monoclinic AlCu2Se2S (space group Cc) (at T = 300 K) was studied in r2SCAN, where its heat-carrier mean free path (median) equals 200 nm, its median vg of heat-carrying phonons equals 2.4 km s⁻¹ and its median lifetime of heat-carrying phonons equals 64 ps.
wulfenite (PbMoO4) (space group I41/a) (at 300 K) was studied in r2SCAN, where its heat-carrier mean free path (median) equals 4.3 nm, its median vg of heat-carrying phonons equals 1.7 km s⁻¹ and its median lifetime of heat-carrying phonons equals 2.8 ps.
Within r2SCAN+U, tetragonal Fe2Sr3O4Cl2 (space group I4/mmm) (at T = 300 K) is found to have a heat-carrier mean free path (median) of 6.7 nm, a median vg of heat-carrying phonons of 2.7 km s⁻¹ and a median lifetime of heat-carrying phonons of 3.1 ps.
monoclinic ScCu2YTe4 (space group P2/m) (at T = 300 K) was studied in r2SCAN+rVV10, where its heat-carrier mean free path (median) equals 33 nm, its median vg of heat-carrying phonons equals 1.8 km s⁻¹ and its median lifetime of heat-carrying phonons equals 15 ps.
Within r2SCAN, cubic Cr3Ge (space group Pm-3n) (at T = 300 K) is found to have a heat-carrier mean free path (median) of 26 nm, a median vg of heat-carrying phonons of 2.8 km s⁻¹ and a median lifetime of heat-carrying phonons of 9.2 ps.
Within r2SCAN, orthorhombic strontium lutetium oxide (space group Cmcm) (at T = 600 K) is found to have a heat-carrier mean free path (median) of 12 nm, a median vg of heat-carrying phonons of 2.5 km s⁻¹ and a median lifetime of heat-carrying phonons of 4.5 ps.
Within r2SCAN, monoclinic Hg2OCl (space group C2/c) (at T = 300 K) is found to have a heat-carrier mean free path (median) of 19 nm, a median vg of heat-carrying phonons of 1.3 km s⁻¹ and a median lifetime of heat-carrying phonons of 12 ps.
monoclinic copper sulfate (space group C2/c) (at T = 600 K) was studied in r2SCAN, where its heat-carrier mean free path (median) equals 11 nm, its median vg of heat-carrying phonons equals 2.9 km s⁻¹ and its median lifetime of heat-carrying phonons equals 3.8 ps.